Simulation summary

TaCsB2O6 (Cm) by r²SCAN → crystallographic density D_x 4.89 g/cc, cohesive energy 6.60 eV atom⁻¹